DFT results

compound	space group	theory	result
Sn5P12S5	No. 6	r2SCAN+rVV10	unit-cell volume 1002 Å³; number of formula units Z 2
Cu4CaSb2	No. 166	SOGGA	conventional cell volume (hexagonal axes, Z = 3) 370.2 Å³; volume per atom 17.63 Å³
HfZr2C2	C2/c	r2SCAN	volume of the conventional unit cell (Z = 4) 309.6 Å³
cubic caesium tin chloride	No. 221	PBE0	volume of the unit cell (Z = 1) 175.9 Å³